Calculated properties

We ran PET-OMAD-S (machine-learned potential) on InKTe2 in I4/mcm, no. 140 and found that its volume of the conventional unit cell is 532.4 Å³, its number of formula units Z is 4 and its volume per atom is 33.28 Å³.

We ran PET-OMAD-S (machine-learned potential) on W3HfC4 in P-43m, no. 215 and found that its volume of the conventional unit cell (Z = 1) is 106.3 Å³.